Computed values

Q: What does DFT (PBEsol) give for NbTaSi2 (Fm-3m, cubic)?
A: The volume of the conventional unit cell (16 atoms) is 244.3 Å³.

Task: estimate the DFT (r2SCAN) result for NiMn4Ta5 (P4/mmm, tetragonal).
Answer: volume of the unit cell (Z = 1) 141.5 Å³ and volume per atom 14.15 Å³

Task: estimate the PET-MAD-S 1.6 (machine-learned potential) result for In3As2Sb (P3m1, trigonal).
Answer: unit cell volume 183.0 Å³ and number of atoms in the cell 6

Q: What does HISS give for NbCo3Si4 (R3)?
A: The volume of the conventional unit cell (hexagonal axes) is 287.1 Å³ and the number of formula units Z is 3.